First-principles data

compound; symmetry; theory; result
NdIr₂Cd; Pmma; r²SCAN; "volume of the unit cell 167.4 Å³; number of formula units Z 2; volume per atom 20.93 Å³"
AlB₅P₅As; Pm; GGA-PBEsol; "volume of the unit cell 157.9 Å³; number of formula units Z 1; volume per atom 13.16 Å³"
TeMoO₆; P4cc; RPBE; "volume of the unit cell 222.0 Å³; number of formula units Z 2; volume per atom 13.88 Å³"
Cd₂Hg₆SeSTe₆; R3m; PET-OMat-S (machine-learned potential); volume of the unit cell (hexagonal axes, 48 atoms) 1664 Å³
Rb2NiFeO4; P2221; r2SCAN+U; volume of the unit cell (16 atoms) 264.2 Å³
Ca2Au2Mg3ZnGa2; C2; GGA-PBEsol; "volume of the unit cell 408.9 Å³; number of formula units Z 2"
ScInAlGaN4; Imma; GGA-PBEsol; "volume of the unit cell 331.5 Å³; number of formula units Z 4; volume per atom 10.36 Å³"
AgZn₃; P6̄m2; GGA-PBE; volume of the unit cell (4 atoms) 62.33 Å³